DFT results

CuGaRhO4 in P4122, at 600 K
functional: r2SCAN
phonon frequency below which 50% of the heat is carried for a grain size of 100 nm: 56 cm^-1
phonon frequency below which 90% of the heat is carried for a grain size of 100 nm: 188 cm^-1

magnesium niobium sulfide (MgNb₂S₄) in Pnnm, no. 58, (100) face, top layer a half layer of MgNb₂, then 2 S, 2 S, MgNb₂ and 2 S
functional: r2SCAN
electron work function: 4.0 eV

BaMnV2O8 in P-3
functional: r²SCAN+U
Nv at 300 K: 9.8e+20 cm^-3
energy separation to the next valence band of the same spin: 0.01 eV
magnitude of the VBM offset between spin channels: 0.02 eV

LaRh(001) deposited on CrN(100)
functional: r²SCAN+rVV10
shortest film–substrate distance: 2.08 Å
dipole-induced potential shift at the interface: -0.51 eV

La5Si3 in I4/mcm
functional: r2SCAN
La-5d N(EF) per eV per La atom: 0.97
La-4f N(EF) per eV per La atom: 0.092
Si-3p N(EF) per eV per Si atom: 0.17

Ba8AuSb5 in I-4
functional: r²SCAN+rVV10 shifted to the HSE06 gap
calculated energy difference ΔE (absorption onset minus band gap): 0.12 eV
threshold energy for direct absorption of 10 per micrometer: 1.52 eV
α at 589 nm (direct transitions only): 23 per μm
ideal solar cell efficiency for a 0.5 μm thick absorber with direct absorption only: 29.0 %

magnesium lanthanum zirconium oxide (MgLa₂ZrO₆) in R-3, no. 148, +1.5% biaxial strain in the (0001) plane, other dimensions held
functional: r2SCAN
strong-absorption onset (α = 10 μm⁻¹): 5.101 eV
R(589 nm): 13.55 %
RI at 589 nm: 2.165
extinction coefficient at 589 nm: 0.000
RI at 193 nm: 2.403
extinction coefficient at 193 nm: 0.989

Hf-Rh compound Hf₂Rh in I4/mcm, no. 140
functional: HSE06
calculated Eg: 0.0 eV
experimental value: Hf2Rh (Ti2Ni type, Fd-3m): band gap 0 eV (a metal, no gap)

lanthanum thallium telluride (La₂TlTe) in Cmcm, no. 63
functional: BEEF-vdW
formation energy from the elements: -1.0 eV/atom

CuITe₂ in P2₁/c, no. 14
functional: r²SCAN+rVV10
number of electrons in occupied 3d states per Cu atom: 9.8
normalized first moment of the occupied Cu 3d projected density of states about the VBM: -1.73 eV
number of electrons in occupied 5s states per Te atom: 1.9
normalized first moment of the occupied Te 5s projected density of states about the VBM: -11.36 eV
number of electrons in occupied 5p states per Te atom: 4.0
normalized first moment of the occupied Te 5p projected density of states about the VBM: -3.09 eV

SrGeTeO6 in P312, N on O's site, in the growth that favours it most
functional: r²SCAN with HSE06 band edges
energy of defect formation with the Fermi level at the gap centre: 4.06 eV

vanadium chloride (VCl₃) in P-1, no. 2
functional: r²SCAN+U+rVV10
magnetic moment per atom: 0.0 μB/atom

Ni-Pt-Bi compound NiPtBi₂ in P-3m1, no. 164, (10-10) face, 11.1 Å film
functional: PBEsol
surface formation energy: 0.8 J m⁻²

rhombohedral Al₂O₃(0001) grown on Mg₃Sb₂(0001), coincidence cell 2
functional: r²SCAN+rVV10 with HSE06 band edges
barrier height for holes going from Al₂O₃ to Mg₃Sb₂: -4.69 eV
barrier height for electrons going from Mg₃Sb₂ to Al₂O₃: 2.99 eV

MgCuSn in P-62m
functional: r2SCAN
width of the hyperbolic frequency range: 0.00 eV
average interband contribution to Im(ε) in the 800–2500 nm range: 50

NiCu3 in P4/mmm
functional: HSE06
calculated Eg: 0.0 eV
experimental value: Cu0.75Ni0.25 (alloy, Fm-3m): band gap 0 eV (metallic, no gap)